| Formula | Space group | Theory | Result |
|---|---|---|---|
| ordered CsPbCl$_{1.5}$Br$_{1.5}$ | P4mm, no. 99 | PET-MAD-S 1.6 (machine-learned potential) | volume of the unit cell (10 atoms) 393.0 Å³; volume per atom 39.30 Å³ |
| RbTaO3 | P63/mmc | r²SCAN | unit cell volume (20 atoms) 296.8 Å³ |
| TiPtS4 | P2/m | PET-OMat-S+D3(BJ) (machine-learned potential) | unit-cell volume (Z = 1) 110.3 Å³ |
| IrLiSi$_{2}$O$_{6}$ | R3, no. 146 | SOGGA | volume of the unit cell (hexagonal axes) 256.2 Å³; number of atoms in the cell 30 |
| TiLi$_{2}$Cs$_{2}$O$_{4}$ | P$\bar{1}$, no. 2 | r²SCAN | cell volume (18 atoms) 307.1 Å³; volume per atom 17.06 Å³ |
| OsZrAs | P$\bar{6}$2m, no. 189 | PET-OMAD-S (machine-learned potential) | unit cell volume (Z = 3) 146.7 Å³ |
| Mo$_{5}$As$_{4}$ | I4/m, no. 87 | r²SCAN | cell volume V (Z = 2) 304.9 Å³ |
| Cs$_{2}$GeTe$_{2}$ | Ibam, no. 72 | GGA-PBEsol | cell volume 896.5 Å³; number of atoms in the cell 20 |